Calculated properties

monoclinic Cs2Ac2ZrSe6 in C2/m, No. 12, Cr on the Zr site (Cr_Zr) by HSE06 -> charge-state transition level (+/−) referenced to the VBM 0.74 eV, charge-state transition level (+/−) under the CBM 1.94 eV, charge-state transition level (−/2−) referenced to the VBM 2.28 eV, charge-state transition level (−/2−) under the CBM 0.41 eV
3C-SiC in F-43m, Y on Si's site by r²SCAN with HSE06 band edges (remark: further charges may be stable) -> charge-state transition level (0/−) referenced to the VBM 1.14 eV, charge-state transition level (0/−) under the CBM 1.09 eV
Ruddlesden–Popper Ba3Sn2O7, Sn self-interstitial (Sn_i) by DD-RSH-CAM (remark: further charges may be stable) -> charge-state transition level (4+/2+) referenced to the VBM 3.17 eV, charge-state transition level (4+/2+) under the CBM 1.67 eV, charge-state transition level (2+/+) referenced to the VBM 4.77 eV, charge-state transition level (2+/+) under the CBM 0.07 eV, charge-state transition level (+/0) referenced to the VBM 4.82 eV, charge-state transition level (+/0) under the CBM 0.02 eV
o-hafnia in Pca21, No. 29, Sr–F complex (Sr_Hf–F_O) by PBE0 (remark: the host may rearrange around F_O–Sr_Hf(+2); the host may rearrange around F_O–Sr_Hf(+1)) -> charge-state transition level (2+/+) referenced to the VBM 0.91 eV
rhombohedral BTO in R3m, No. 160, Cr at an interstitial site (Cr_i) by r²SCAN with HSE06 band edges (remark: further charges may be stable) -> charge-state transition level (3+/2+) referenced to the VBM 1.68 eV, charge-state transition level (3+/2+) under the CBM 2.28 eV
monoclinic Ca(SCN)2 (calcium thiocyanate) in C2/c, No. 15, F on the S site (F_S) by DD-RSH-CAM -> charge-state transition level (+/−) referenced to the VBM 1.72 eV, charge-state transition level (+/−) under the CBM 4.22 eV
c-indium(III) oxide, Cl at an interstitial site (Cl_i) by r²SCAN with HSE06 band edges (remark: further charges may be stable) -> charge-state transition level (3+/+) referenced to the VBM 0.48 eV, charge-state transition level (3+/+) under the CBM 2.11 eV, charge-state transition level (+/0) referenced to the VBM 1.72 eV, charge-state transition level (+/0) under the CBM 0.88 eV, charge-state transition level (0/−) referenced to the VBM 1.81 eV, charge-state transition level (0/−) under the CBM 0.79 eV
triclinic Mg2V2O7 (magnesium pyrovanadate) in P-1, No. 2, F on the O site (F_O), 2i site at (0.13, 0.46, 0.79) by HSE06 -> charge-state transition level (+/0) referenced to the VBM 2.47 eV, charge-state transition level (+/0) under the CBM 2.00 eV
half-Heusler TaPtGa, Sn on the Ga site (Sn_Ga) by DD-RSH-CAM (remark: further charges may be stable) -> charge-state transition level (+/0) referenced to the VBM 1.25 eV, charge-state transition level (+/0) under the CBM 0.00 eV
zinc-blende GaAs in F-43m, Ga on As's site next to Si on As's site by HSE06 -> charge-state transition level (+/0) referenced to the VBM 0.09 eV, charge-state transition level (+/0) under the CBM 1.26 eV, charge-state transition level (0/−) referenced to the VBM 0.31 eV, charge-state transition level (0/−) under the CBM 1.04 eV, charge-state transition level (−/2−) referenced to the VBM 0.85 eV, charge-state transition level (−/2−) under the CBM 0.50 eV
δ-GeS2 in I41/acd, Ga on Ge's site by r²SCAN+rVV10 with HSE06 band edges (remark: further charges may be stable) -> charge-state transition level (0/−) referenced to the VBM 0.97 eV, charge-state transition level (0/−) under the CBM 2.38 eV
hexagonal AcCl3 (actinium chloride) in P63/m, No. 176, Ac self-interstitial (Ac_i) by r²SCAN+rVV10 with HSE06 band edges -> charge-state transition level (3+/2+) referenced to the VBM 5.07 eV, charge-state transition level (3+/2+) under the CBM 1.30 eV, charge-state transition level (2+/+) referenced to the VBM 5.22 eV, charge-state transition level (2+/+) under the CBM 1.15 eV, charge-state transition level (+/0) referenced to the VBM 5.89 eV, charge-state transition level (+/0) under the CBM 0.48 eV
triclinic CaGeO3 (calcium metagermanate) in P-1, No. 2, Li on the Ca site (Li_Ca), 2i site at (0.28, 0.89, 0.87) by DD-RSH-CAM -> charge-state transition level (+/0) referenced to the VBM 2.42 eV, charge-state transition level (+/0) under the CBM 4.85 eV, charge-state transition level (0/−) referenced to the VBM 2.48 eV, charge-state transition level (0/−) under the CBM 4.79 eV
orthorhombic PZO, missing Zr atom (V_Zr) by HSE06 (remark: The perfect crystal gains by a distortion that a defect or a carrier set off in another calculation, so it is probably unstable at 0 K, and these numbers are for the undistorted form) -> charge-state transition level (4+/2−) referenced to the VBM 0.66 eV, charge-state transition level (4+/2−) under the CBM 3.23 eV, charge-state transition level (2−/4−) referenced to the VBM 0.80 eV, charge-state transition level (2−/4−) under the CBM 3.09 eV
double perovskite Ba2ZnMoO6, Eu on the Ba site (Eu_Ba) by r²SCAN with HSE06 band edges (remark: further charges may be stable) -> charge-state transition level (+/0) referenced to the VBM 2.13 eV, charge-state transition level (+/0) under the CBM 1.50 eV
tetragonal Zn2TeSe in P-4m2, No. 115, H at an interstitial site (H_i) by r²SCAN+rVV10 with HSE06 band edges -> charge-state transition level (+/−) referenced to the VBM 1.13 eV, charge-state transition level (+/−) under the CBM 0.85 eV
MgHg2S3 in Imm2, S vacancy, site 4d at 0 0.16 0.25 by DD-RSH-CAM -> charge-state transition level (2+/0) referenced to the VBM 1.49 eV, charge-state transition level (2+/0) under the CBM 0.47 eV
rock-salt BaSe in Fm-3m, O on Se's site by r²SCAN+rVV10 with HSE06 band edges -> charge-state transition level (2+/+) referenced to the VBM 0.11 eV, charge-state transition level (2+/+) under the CBM 2.70 eV, charge-state transition level (+/0) referenced to the VBM 0.18 eV, charge-state transition level (+/0) under the CBM 2.63 eV
triclinic Na2Ba2UO2S4 in P-1, No. 2, K on the Ba site (K_Ba) by DD-RSH-CAM (remark: further charges may be stable) -> charge-state transition level (0/−) referenced to the VBM 0.92 eV, charge-state transition level (0/−) under the CBM 2.74 eV
trigonal Ba3ZnNb2O9 (barium zinc niobate) in P-3m1, No. 164, Co on the Zn site (Co_Zn) by HSE06 -> charge-state transition level (3+/2+) referenced to the VBM 0.44 eV, charge-state transition level (3+/2+) under the CBM 3.91 eV, charge-state transition level (2+/+) referenced to the VBM 0.63 eV, charge-state transition level (2+/+) under the CBM 3.72 eV, charge-state transition level (+/0) referenced to the VBM 1.52 eV, charge-state transition level (+/0) under the CBM 2.83 eV
HfSiO4 in I41/amd, vacancy of O next to a vacancy of O by r²SCAN -> charge-state transition level (4+/2+) referenced to the VBM 2.39 eV, charge-state transition level (2+/+) referenced to the VBM 2.50 eV, charge-state transition level (+/0) referenced to the VBM 3.25 eV, charge-state transition level (0/2−) referenced to the VBM 5.25 eV, charge-state transition level (2−/3−) referenced to the VBM 5.67 eV, charge-state transition level (3−/4−) referenced to the VBM 5.99 eV
theta-aluminum oxide, H at an interstitial site (H_i) by PBE0 -> charge-state transition level (+/−) referenced to the VBM 4.74 eV
amorphous SnO2, Si on the Sn site (Si_Sn), avg. over sites by r²SCAN (remark: the same calculation in HSE06 failed its lab check; a learned potential made the glass; only 1 of 6 sites gave a value) -> charge-state transition level (0/−) referenced to the VBM 2.33 eV, charge-state transition level (−/2−) referenced to the VBM 1.59 eV
amorphous La2O3, Nb on the La site (Nb_La), avg. over sites by HSE06 (remark: this method failed its lab check; a learned potential made the glass) -> charge-state transition level (2+/0) referenced to the VBM 3.83 eV, charge-state transition level (2+/0) under the CBM 0.93 eV, charge-state transition level (+/−) referenced to the VBM 4.01 eV, charge-state transition level (+/−) under the CBM 0.75 eV